Cd4SSe2Te (R3m, no. 160) was studied in SOGGA11, where its unit cell volume (hexagonal axes) equals 565.2 Å³ and its number of atoms in the cell equals 24.
Within r2SCAN, LaCo5Ga7 (Imm2, no. 44) is found to have a unit cell volume of 380.4 Å³ and a number of formula units Z of 2.
Within MACE-MPA-0 (machine-learned potential), InGa2Sb3 (Cmc2_1, no. 36) is found to have a unit cell volume (Z = 4) of 760.8 Å³.
Co2PdFe2 (C2/m, no. 12) was studied in PET-OMat-S (machine-learned potential), where its unit cell volume equals 123.1 Å³, its number of formula units Z equals 2 and its volume per atom equals 12.31 Å³.
Within PET-MAD-S 1.6 (machine-learned potential), In6BAs7 (R3m) is found to have a unit cell volume (hexagonal axes) of 1107 Å³, a number of formula units Z of 3 and a volume per atom of 26.36 Å³.
Cu2HfTe3 (Cc, no. 9) was studied in HSE06, where its unit cell volume equals 700.1 Å³, its number of formula units Z equals 4 and its volume per atom equals 29.17 Å³.
cubic perovskite BaZrO3 was studied in MACE-MPA-0 (machine-learned potential), where its unit cell volume equals 77.11 Å³ and its number of atoms in the cell equals 5.
cubic ZnS was studied in MS2, where its unit cell volume (8 atoms) equals 157.0 Å³.
Within r2SCAN, Hf3TiO8 (P-1) is found to have a unit cell volume of 267.1 Å³ and a number of atoms in the cell of 24.
Within PBE, Pb2BiTaO6 (P4/mmm, no. 123) is found to have a unit cell volume (Z = 1) of 156.1 Å³.
Sc6Zn2Cd3Si (Amm2) was studied in HSE06, where its unit cell volume equals 484.8 Å³ and its number of atoms in the cell equals 24.
Within SevenNet-l3i5 (machine-learned potential), WMoNi2 (P4/mmm, no. 123) is found to have a unit cell volume of 53.38 Å³ and a number of formula units Z of 1.
Within PET-OMat-S (machine-learned potential), FeRu3PtNi3 (P-4m2, no. 115) is found to have a unit cell volume of 101.3 Å³ and a number of formula units Z of 1.
Within HSE06, YScO2(O2) (P2_1/m, no. 11) is found to have a unit cell volume (12 atoms) of 140.3 Å³.
Ta3TiP4 (C2, no. 5) was studied in PBEsol, where its unit cell volume (16 atoms) equals 245.8 Å³.
Hg2Be4S3Se3 (P3m1, no. 156) was studied in SevenNet-0 (machine-learned potential), where its unit cell volume equals 239.2 Å³, its number of formula units Z equals 1 and its volume per atom equals 19.94 Å³.
Zn4SSe2Te (C2/m, no. 12) was studied in PBEsol, where its unit cell volume equals 302.9 Å³, its number of formula units Z equals 2 and its volume per atom equals 18.93 Å³.
Ti2SiGeO8 (Pmma) was studied in PBEsol, where its unit cell volume (24 atoms) equals 229.9 Å³ and its volume per atom equals 9.577 Å³.
La3Ir2Si4 (C2/m) was studied in r2SCAN, where its unit cell volume equals 395.8 Å³, its number of atoms in the cell equals 18 and its volume per atom equals 21.99 Å³.
CdPd5As (P4/mmm, no. 123) was studied in HSE06, where its unit cell volume (Z = 1) equals 112.7 Å³.
Within PBEsol, Sr2HfSnO6 (P4/mmm, no. 123) is found to have a unit cell volume (Z = 1) of 135.8 Å³ and a volume per atom of 13.58 Å³.
TaPdGe (P-62m, no. 189) was studied in PBE, where its unit cell volume equals 144.9 Å³ and its number of formula units Z equals 3.
Within HISS+SOC, WB4 (P6_3/mmc, no. 194) is found to have a unit cell volume (10 atoms) of 80.95 Å³.
Within HSEsol, Ba2SbCl (R-3m, no. 166) is found to have a unit cell volume (hexagonal axes, 12 atoms) of 465.1 Å³.